Calculated properties

According to r2SCAN+U+rVV10, NiF3 [C2/m] has a shear modulus G of 20.0 GPa, a modulus of elasticity of 51.2 GPa, a Poisson coefficient of 0.28, a D_calc of 4.16 g/cm³, a bulk modulus (K) of 30.7 GPa and a universal anisotropy index (5G_V/G_R + K_V/K_R − 6) of 3.2. At the r2SCAN shifted to the HSE06 gap level, Bi4V2O11 [Cm] shows a photon energy at which the direct absorption coefficient reaches 1 μm⁻¹ of 3.83 eV, a calculated offset of the absorption onset above the band gap of 0.14 eV, a photon energy at which the direct absorption coefficient reaches 10 μm⁻¹ of 4.23 eV, a direct optical absorption coefficient α at λ = 589 nm of 0.00 per μm and an ideal PCE at 0.5 μm absorber thickness (direct transitions only) of 0.2 %. According to r2SCAN, orthorhombic ordered Cd₀.₅Zn₀.₅Se₀.₅Te₀.₅ [I2₁2₁2₁] (at 4 GPa) has a lowest optical phonon frequency at Γ (imaginary shown as negative) of 37.46 1/cm. According to r2SCAN, orthorhombic BiCd₂O₂(AsO₄) [Cmc2₁] has a single-crystal elastic constant C11 of 145 GPa, a single-crystal elastic constant C12 of 29.6 GPa, a single-crystal elastic constant C13 of 68.1 GPa, a single-crystal elastic constant C22 of 69.0 GPa, a single-crystal elastic constant C23 of 52.7 GPa and a single-crystal elastic constant C33 of 192 GPa. According to r2SCAN, tetragonal Mg-Zr-Sn compound MgZrSn [P4/nmm] has an interband contribution to ε_2 at 0.5 eV of 35, an interband contribution to ε_2 at 0.75 eV of 32, an interband contribution to ε_2 at 1 eV of 28, an interband contribution to ε_2 at 1.25 eV of 27, an interband contribution to ε_2 at 1.5 eV of 23 and an interband contribution to ε_2 at 2 eV of 22. According to r2SCAN with HSE06 band edges, the hydrogen interstitial (Hᵢ) in monoclinic Sn(SO₃)₂ [P2₁/c] (in the growth that favours it most) has an E_f(q = +1, E_F = E_VBM) of -0.98 eV, an E_f(q = 0, E_F = E_VBM) of 2.36 eV and an E_f(q = -1, E_F = E_VBM) of 5.20 eV. At the r2SCAN level, monoclinic AgAsO₃ [C2/c] shows an arsenic electric field gradient (V_zz) of -17.1 ×10²¹ V/m², a quadrupole asymmetry parameter for arsenic of 0.48, a magnitude of e²qQ/h at the As site of 129 MHz and a highest NQR transition frequency for As of 66.7 MHz. At the r2SCAN+rVV10 level, Tl3Bi3USe8 [R-3m] shows a magnitude of the spin contribution to the uranium magnetic moment in the presence of SOC of 1.83 μB.